Calculated properties

Within r²SCAN, 8H-ZnS is found to have a volume of the unit cell of 312.7 Å³ and a number of formula units Z of 8.
Within PBE+U, V2KRbF10 (Pmc2_1) is found to have a conventional cell volume of 462.0 Å³ and a number of formula units Z of 2.
Within MACE-MPA-0 (machine-learned potential), SnZnPAs (Pmm2) is found to have a volume of the conventional unit cell (Z = 1) of 99.09 Å³.
Pb2Ca (R-3m) was studied in PET-MAD-S 1.6 (machine-learned potential), where its conventional cell volume (hexagonal axes) equals 308.8 Å³, its number of formula units Z equals 3 and its volume per atom equals 34.31 Å³.
C4H5N2O3P (P2_1/c) was studied in r²SCAN+D3(BJ), where its unit cell volume (60 atoms) equals 620.8 Å³.
HgMgO2 (P6_3/mmc) was studied in r²SCAN, where its unit cell volume equals 106.6 Å³ and its number of formula units Z equals 2.
Within r²SCAN, Y2BaSe3 (C2/m) is found to have a unit cell volume (Z = 2) of 326.5 Å³ and a volume per atom of 27.21 Å³.
B1 YbTe was studied in LDA, where its unit cell volume (8 atoms) equals 224.0 Å³.